DFT results

## F16 Ga2 Sr5 (Ccce, #68)
hybrid DFT (HSE06) results
calculated minimum direct band gap: 8.71 eV
calculated SOC-corrected band gap: 8.70 eV

## Ag2 Se4 W1 (I-42m, #121)
rVV10 results
lowest q = 0 optical phonon frequency ν_opt (minus sign if imaginary): 37.87 cm-1

## Br3 Si1 (C2/m, #12)
r2SCAN+rVV10 results
calculated band gap: 4.46 eV

## Bi1 Na2 S4 Sb1 (P21/m, #11)
DFT (r2SCAN) results
remark: without LO-TO splitting
top zone-centre optical mode: 289 cm-1